Calculated properties

Formula	Symmetry	Functional	Refractive index at 589 nm (across c)	Refractive index at 589 nm (along c)
tetragonal PbTl$_3$Cl$_5$	P4$_1$	r2SCAN shifted to the HSE06 gap + spin-orbit coupling	2.32	2.34